We ran r2SCAN meta-GGA on Pb4CdSe5 (R-3m, #166) and found that its unit cell volume (hexagonal axes) is 842.7 Å³, its number of formula units Z is 3 and its volume per atom is 28.09 Å³. We ran DFT (PBEsol) on Ni2HfSi (Pmma, #51) and found that its unit cell volume (8 atoms) is 105.9 Å³. When tristrontium dinitride (P-3m1, #164) is calculated with DFT (PBEsol), the unit cell volume is 121.4 Å³ and the number of atoms in the cell is 5. When mercury(II) metavanadate (C2/m, #12) is calculated with r²SCAN+U, the cell volume V (18 atoms) is 226.6 Å³. We ran PBE+D3 on MgZnO2 (I-42d, #122) and found that its unit-cell volume (16 atoms) is 195.1 Å³. We ran PET-OMat-S (machine-learned potential) on Nb6CN5 (R32, #155) and found that its unit cell volume (hexagonal axes) is 403.5 Å³ and its number of formula units Z is 3. When NiAlAsSe (R3m, #160) is calculated with r2SCAN meta-GGA, the unit cell volume (hexagonal axes) is 246.2 Å³ and the number of formula units Z is 3. We ran r²SCAN-L on ZrRuN (P4/nmm) and found that its unit cell volume (Z = 2) is 77.80 Å³ and its volume per atom is 12.97 Å³. We ran optB88-vdW on SrAuAs (P63/mmc, #194) and found that its unit cell volume (Z = 2) is 152.3 Å³. We ran r2SCAN meta-GGA on PuNiIn5 (P4/mmm, #123) and found that its unit-cell volume is 157.5 Å³ and its number of formula units Z is 1. We ran DFT (PBEsol) on PbSc2ZrO6 (I-42m, #121) and found that its unit-cell volume is 247.5 Å³ and its number of atoms in the cell is 20. When GeSc2Te4 (Cccm, #66) is calculated with DFT (PBEsol), the volume of the unit cell (28 atoms) is 785.8 Å³. We ran r²SCAN+rVV10 on Sr3CaSe4 (Cmmm) and found that its conventional cell volume (16 atoms) is 468.6 Å³. When MnGa3O6 (Ibca, #73) is calculated with r²SCAN+U, the unit cell volume (Z = 8) is 808.8 Å³ and the volume per atom is 10.11 Å³. When Mo2P3As (Cm) is calculated with r2SCAN meta-GGA, the cell volume is 183.6 Å³ and the number of formula units Z is 2. We ran PET-OMat-S (machine-learned potential) on Hf2Fe3Ni4 (C2/m) and found that its cell volume is 230.6 Å³ and its number of atoms in the cell is 18. When zinc-blende AlP (F-43m) is calculated with PBE+D3(BJ), the unit cell volume (8 atoms) is 162.5 Å³. We ran r²SCAN+rVV10 on CaAl2As2 (R-3m, #166) and found that its unit-cell volume (hexagonal axes) is 345.9 Å³, its number of formula units Z is 3 and its volume per atom is 23.06 Å³. We ran DFT (PBEsol) on Ge3Si (R3m, #160) and found that its volume of the unit cell (hexagonal axes) is 264.2 Å³, its number of formula units Z is 3 and its volume per atom is 22.02 Å³. When Li3Ca4Mg5 (P-6m2, #187) is calculated with r2SCAN meta-GGA, the unit-cell volume (12 atoms) is 339.1 Å³. We ran vdW-DF2 on Sc10Ag8TlCd (I4/mmm, #139) and found that its unit-cell volume is 882.7 Å³, its number of formula units Z is 2 and its volume per atom is 22.07 Å³. When K2GaInO4 (P2/m, #10) is calculated with r2SCAN meta-GGA, the unit cell volume is 106.4 Å³ and the number of formula units Z is 1. We ran SevenNet-0 (machine-learned potential) on CdMnTe2 (P3m1, #156) (remark: not the ground state) and found that its volume of the unit cell is 136.9 Å³ and its number of atoms in the cell is 4. We ran r2SCAN meta-GGA on KV3Te3 (P-1, #2) and found that its unit cell volume is 377.0 Å³, its number of atoms in the cell is 14 and its volume per atom is 26.93 Å³.